First-principles data

formula	space group	theory	remark	result
Li5CuO3	P3m1	DFT (r2SCAN)	-	unit-cell volume (Z = 1) 76.41 Å³
Ca2La4Sn2CN	I4/mmm	vdW-DF	-	unit-cell volume (20 atoms) 555.3 Å³
CoInFeO4	Imma, orthorhombic	PBE+U	-	unit-cell volume 339.6 Å³; number of formula units Z 4
CaMg2VO4	Cmmm, orthorhombic	DFT (r2SCAN)	not the ground state	unit-cell volume 170.6 Å³; number of formula units Z 2
Ga2B3N3P2	Cm	PET-MAD-S 1.6 (machine-learned potential)	-	unit-cell volume 205.8 Å³; number of formula units Z 2
PtPdGeSi	Pmn2_1, orthorhombic	PET-MAD-S 1.6 (machine-learned potential)	-	unit-cell volume (8 atoms) 124.9 Å³
tungstia (WO3)	P6/mmm, hexagonal	SCAN+rVV10	-	unit-cell volume 42.34 Å³; number of atoms in the cell 4
Sn2Sb2Te2Se3	Cm, monoclinic	DFT (r2SCAN)	-	unit-cell volume 553.4 Å³; number of atoms in the cell 18
NaCu2O3	Pmmn, orthorhombic	DFT (r2SCAN)	-	unit-cell volume 143.0 Å³; number of atoms in the cell 12; volume per atom 11.92 Å³
AuBi	P63/mmc	PET-OMat-S (machine-learned potential)	-	unit-cell volume 105.1 Å³; number of atoms in the cell 4; volume per atom 26.27 Å³
orthorhombic copper germanium selenide	-	hybrid DFT (HSE06)	-	unit-cell volume (12 atoms) 262.3 Å³
ZnIn2SnSb4	I-42m, tetragonal	r2SCAN+rVV10	-	unit-cell volume (Z = 2) 525.8 Å³